Simulation summary

r²SCAN+U+rVV10 run on Ni(OH)3 (R3) finished: unit cell volume (hexagonal axes) = 287.7 Å³, number of atoms in the cell = 42, volume per atom = 6.850 Å³